Q: What does r2SCAN give for orthorhombic La4O4Se2S in Amm2, No. 38?
A: The phonon contribution to the Helmholtz free energy (T = 50 K) is 40 meV per atom, the phonon contribution to the Helmholtz free energy (T = 100 K) is 37 meV per atom, the phonon contribution to the Helmholtz free energy (T = 200 K) is 21 meV per atom, the phonon contribution to the Helmholtz free energy (T = 298 K) is -6 meV per atom, the phonon contribution to the Helmholtz free energy (T = 600 K) is -127 meV per atom and the phonon contribution to the Helmholtz free energy (T = 1000 K) is -346 meV per atom.

Q: What does r2SCAN give for monoclinic PbCuP2O7 in P21/c, No. 14?
A: The phonon contribution to the Helmholtz free energy (T = 50 K) is 85 meV per atom, the phonon contribution to the Helmholtz free energy (T = 100 K) is 83 meV per atom, the phonon contribution to the Helmholtz free energy (T = 200 K) is 73 meV per atom, the phonon contribution to the Helmholtz free energy (T = 298 K) is 56 meV per atom, the phonon contribution to the Helmholtz free energy (T = 600 K) is -28 meV per atom and the phonon contribution to the Helmholtz free energy (T = 1000 K) is -191 meV per atom.